Calculated properties

## Tl₂Te₂Se₃ [C2/m, no. 12]
r2SCAN+rVV10 results
interband imaginary permittivity ε″ at 3 eV: 12
interband imaginary permittivity ε″ at 5 eV: 8.2

## ZrCo₃Al₂ [P4/mmm, no. 123]
r2SCAN results
interband imaginary permittivity ε″ at 3 eV: 13
interband imaginary permittivity ε″ at 5 eV: 12

## Hf₃CSb [Cmcm, no. 63]
r2SCAN results
interband imaginary permittivity ε″ at 3 eV: 11
interband imaginary permittivity ε″ at 5 eV: 10

## Nb₃WMo₂ [Imma, no. 74]
r2SCAN results
interband imaginary permittivity ε″ at 0.5 eV: 55
interband imaginary permittivity ε″ at 0.75 eV: 33
interband imaginary permittivity ε″ at 1 eV: 27
interband imaginary permittivity ε″ at 1.25 eV: 27
interband imaginary permittivity ε″ at 1.5 eV: 28
interband imaginary permittivity ε″ at 2 eV: 19

## Nb₂MnRu [P4/mmm, no. 123]
r2SCAN results
interband imaginary permittivity ε″ at 0.5 eV: 78
interband imaginary permittivity ε″ at 0.75 eV: 61
interband imaginary permittivity ε″ at 1 eV: 31
interband imaginary permittivity ε″ at 1.25 eV: 25
interband imaginary permittivity ε″ at 1.5 eV: 26
interband imaginary permittivity ε″ at 2 eV: 32

## SrMgNiZn₂ [Imm2, no. 44]
r2SCAN results
interband imaginary permittivity ε″ at 0.5 eV: 114
interband imaginary permittivity ε″ at 0.75 eV: 59
interband imaginary permittivity ε″ at 1 eV: 33
interband imaginary permittivity ε″ at 1.25 eV: 23
interband imaginary permittivity ε″ at 1.5 eV: 16
interband imaginary permittivity ε″ at 2 eV: 14

## AgTe2Se [R3m]
r2SCAN+rVV10 results
interband imaginary permittivity ε″ at 3 eV: 4.7
interband imaginary permittivity ε″ at 5 eV: 3.0

## CaFe₆Ge₆ [P6/mmm, no. 191]
r2SCAN results
interband imaginary permittivity ε″ at 0.5 eV: 57
interband imaginary permittivity ε″ at 0.75 eV: 48
interband imaginary permittivity ε″ at 1 eV: 35
interband imaginary permittivity ε″ at 1.25 eV: 29
interband imaginary permittivity ε″ at 1.5 eV: 27
interband imaginary permittivity ε″ at 2 eV: 21

## Mg3Zn2Ga9 [Immm]
r2SCAN results
interband imaginary permittivity ε″ at 0.5 eV: 160
interband imaginary permittivity ε″ at 0.75 eV: 75
interband imaginary permittivity ε″ at 1 eV: 55
interband imaginary permittivity ε″ at 1.25 eV: 49
interband imaginary permittivity ε″ at 1.5 eV: 47
interband imaginary permittivity ε″ at 2 eV: 39

## Ca2PdGa [R3m]
r2SCAN+rVV10 results
interband imaginary permittivity ε″ at 0.5 eV: 86
interband imaginary permittivity ε″ at 0.75 eV: 25
interband imaginary permittivity ε″ at 1 eV: 14
interband imaginary permittivity ε″ at 1.25 eV: 16
interband imaginary permittivity ε″ at 1.5 eV: 8.7
interband imaginary permittivity ε″ at 2 eV: 5.1

## YZrRh₂ [P4/mmm, no. 123]
r2SCAN results
interband imaginary permittivity ε″ at 0.5 eV: 52
interband imaginary permittivity ε″ at 0.75 eV: 32
interband imaginary permittivity ε″ at 1 eV: 23
interband imaginary permittivity ε″ at 1.25 eV: 20
interband imaginary permittivity ε″ at 1.5 eV: 15
interband imaginary permittivity ε″ at 2 eV: 11

## NiAs-type vanadium monophosphide [P6₃/mmc, no. 194]
r2SCAN results
interband imaginary permittivity ε″ at 3 eV: 12
interband imaginary permittivity ε″ at 5 eV: 12

## AgAu₂Bi [P4/mmm, no. 123]
r2SCAN results
interband imaginary permittivity ε″ at 3 eV: 11
interband imaginary permittivity ε″ at 5 eV: 5.4

## ScSnTe [P4/nmm, no. 129]
r2SCAN+rVV10 results
interband imaginary permittivity ε″ at 3 eV: 17
interband imaginary permittivity ε″ at 5 eV: 7.5

## YCu₆Ga₄ [P6̄m2, no. 187]
r2SCAN results
interband imaginary permittivity ε″ at 0.5 eV: 105
interband imaginary permittivity ε″ at 0.75 eV: 59
interband imaginary permittivity ε″ at 1 eV: 30
interband imaginary permittivity ε″ at 1.25 eV: 31
interband imaginary permittivity ε″ at 1.5 eV: 22
interband imaginary permittivity ε″ at 2 eV: 17

## Ce₃UO₈ [R3̄m, no. 166]
r2SCAN+U results
interband imaginary permittivity ε″ at 0.5 eV: 1.2
interband imaginary permittivity ε″ at 0.75 eV: 0.89
interband imaginary permittivity ε″ at 1 eV: 0.39
interband imaginary permittivity ε″ at 1.25 eV: 0.48
interband imaginary permittivity ε″ at 1.5 eV: 0.39
interband imaginary permittivity ε″ at 2 eV: 0.24